First-principles data

## Zr₂Pd₂SnGe [Pm]
r2SCAN results
energy above hull: 64 meV/atom
cohesive energy: 5.30 eV/atom
density: 7.98 g/cm³
formation energy with spin-orbit coupling: -0.843 eV/atom

## Ba2BiTcO6 [I4/m]
r2SCAN results
energy above hull: 49 meV/atom
cohesive energy: 5.15 eV/atom
density: 7.34 g/cm³
formation energy with spin-orbit coupling: -2.131 eV/atom

## Rb₅TcO₄F₂ [Amm2]
r2SCAN results
energy above hull: 20 meV/atom
cohesive energy: 4.01 eV/atom
density: 3.89 g/cm³

## Na₂ReCl₆ [R3̄]
r²SCAN+rVV10 results
energy above hull: 12 meV/atom
cohesive energy: 3.50 eV/atom
density: 3.42 g/cm³
formation energy with spin-orbit coupling: -1.479 eV/atom

## RbCrW₂O₈ [P3̄m1]
r²SCAN+U results
energy above hull: 34 meV/atom
density: 5.05 g/cm³

## C₃H₉Li₂NO₇S [P1̄]
r²SCAN+rVV10 results
energy above hull: 60 meV/atom
cohesive energy: 4.34 eV/atom
density: 1.80 g/cm³

## NaNbSe₂ [P6₃/mmc]
r2SCAN results
energy above hull: 0.0 meV/atom
cohesive energy: 4.34 eV/atom
density: 5.57 g/cm³

## Sr₂CeHfO₆ [P2₁/c]
r2SCAN results
energy above hull: 27 meV/atom
cohesive energy: 6.62 eV/atom
density: 6.62 g/cm³
formation energy with spin-orbit coupling: -3.525 eV/atom

## C₁₂H₂₀ [P1̄]
r²SCAN+rVV10 results
energy above hull: 68 meV/atom
cohesive energy: 4.48 eV/atom
density: 1.19 g/cm³

## NaV2O5 [Pmmn]
r²SCAN+U results
energy above hull: 0.0 meV/atom
density: 3.49 g/cm³
experiment: NaV2O5 (α', Pmn21): density 3.42 g/cm³ (directly measured density)

## Li₄HoTm₃S₈ [R3̄m]
r2SCAN results
energy above hull: 0.0 meV/atom
density: 5.01 g/cm³

## BaSr₂Fe₂N₄ [Immm]
r2SCAN results
energy above hull: 31 meV/atom
cohesive energy: 4.45 eV/atom
density: 4.73 g/cm³

## Sr₂PbPuO₆ [P2₁/c]
r2SCAN results
energy above hull: 54 meV/atom
cohesive energy: 5.32 eV/atom
density: 7.48 g/cm³
formation energy with spin-orbit coupling: -2.670 eV/atom

## NaLi₂NpBr₆ [R3]
r²SCAN+rVV10 results
energy above hull: 45 meV/atom
cohesive energy: 3.61 eV/atom
density: 4.51 g/cm³
formation energy with spin-orbit coupling: -1.765 eV/atom

## K₂U₂PuS₆ [C2/m]
r²SCAN+rVV10 results
energy above hull: 28 meV/atom
cohesive energy: 5.13 eV/atom
density: 5.15 g/cm³

## CsHgF₄ [C2/c]
r2SCAN results
energy above hull: 13 meV/atom
cohesive energy: 2.69 eV/atom
density: 5.58 g/cm³
formation energy with spin-orbit coupling: -1.922 eV/atom

## YNb₃Se₆ [P6₃/mcm]
r2SCAN results
energy above hull: 0.0 meV/atom
cohesive energy: 5.19 eV/atom
density: 6.10 g/cm³

## RaLa₃Sc₄O₁₁(OH) [Pm]
r2SCAN results
energy above hull: 46 meV/atom
cohesive energy: 6.64 eV/atom
density: 6.08 g/cm³
formation energy with spin-orbit coupling: -3.505 eV/atom

## PbBiO2I [I4mm]
r2SCAN results
energy above hull: 17 meV/atom
cohesive energy: 3.62 eV/atom
density: 8.42 g/cm³
formation energy with spin-orbit coupling: -1.057 eV/atom

## TmSc3(BO3)4 [P-1]
r2SCAN results
energy above hull: 10 meV/atom
density: 4.33 g/cm³

## GdIrI6 [C2]
r²SCAN+rVV10 results
energy above hull: 61 meV/atom
cohesive energy: 3.41 eV/atom
density: 6.13 g/cm³
formation energy with spin-orbit coupling: -0.813 eV/atom

## CsAgMnCl₄ [P2₁/m]
r²SCAN+U+rVV10 results
energy above hull: 78 meV/atom
density: 3.71 g/cm³

## NaLiScF₅ [C2/c]
r2SCAN results
energy above hull: 26 meV/atom
cohesive energy: 5.05 eV/atom
density: 2.69 g/cm³

## RbAt2F [P4/mmm]
r²SCAN+rVV10 results
energy above hull: 85 meV/atom
density: 5.95 g/cm³
formation energy with spin-orbit coupling: -1.344 eV/atom